Computed values

Crystal	Symmetry	Method	Remark	Magnetic moment per formula unit [μB]
BaGa4Sr	No. 191	r²SCAN	-	0.00
BeB2Se4	I-42m	r²SCAN	-	0.00
S2V	No. 160	HISS	other calculations of this phase find no net moment	1.00
SiVW	No. 216	r²SCAN	another spin order may be lower	1.15